First-principles data

| formula | symmetry | method | remark | net magnetic moment [μB per formula unit] |
|---|---|---|---|---|
| NaCoS2O8 | C2/m | r2SCAN+U | - | 0.00 |
| Tb4FeNi3C3 (terbium iron nickel carbide) | Ama2 | r²SCAN | 4f moments left out | 0.00 |
| Hf8S (hafnium sulfide) | P-62m | r²SCAN | - | 0.00 |
| MnBi | P63/mmc | PBE | - | 3.46 |
| SrRh2O6 (strontium rhodium oxide) | P-31m | PBEsol | other calculations of this phase find no net moment | 0.77 |
| K3Yb(SO4)3 | Cc | r²SCAN | - | 1.00 |
| MgNiAl4O8 (magnesium nickel aluminum oxide) | R3m | r2SCAN+U | - | 0.00 |
| intermetallic Sc2TcAg | P4/mmm | r2SCAN+rVV10 | - | 0.00 |
| Cs2Mn2CrSe4 (cesium manganese chromium selenide) | Ibam | r²SCAN | - | 0.00 |
| GdCo12B6 | R-3m | r²SCAN | - | 2.54 |
| Ta3Hf2Sr3NaN10 | P1 | r²SCAN | - | 0.00 |
| FeZrCaSrO6 | F-43m | PBE | another spin order may be lower | 2.0 |
| Y2O2(CN2) | P-3m1 | r2SCAN+rVV10 | - | 0.00 |
| intermetallic MnCu5 | Cmmm | HSE06 | - | 4.51 |
| Y4BeBr5 (yttrium beryllium bromide) | C2/m | r²SCAN | - | 0.00 |
| NaPt3B | P6/mmm | r²SCAN | - | 0.00 |
| LiBaAlTe3 (lithium barium aluminum telluride) | Cmcm | r²SCAN | - | 0.00 |
| NaCaVCl6 | P-31c | r2SCAN+U+rVV10 | - | 2.00 |
| SmOCl | P4/nmm | HSE06+D3(BJ)-ATM | other calculations of this phase find no net moment | 5.00 |
| CdO2 (cadmium oxide) | Pbca | r²SCAN | - | 0.00 |
| NiAl2TiO6 (nickel aluminum titanium oxide) | R3 | r2SCAN+U | the magnetic order is undecided | 2.0 |
| RbAsF6 | R-3 | r2SCAN+rVV10 | - | 0.00 |
| intermetallic AgCoZnGa | F-43m | HSE03 | another spin order may be lower | 1.78 |
| Zn3GaAlSe6 (zinc gallium aluminum selenide) | R3 | r2SCANh | - | 0.00 |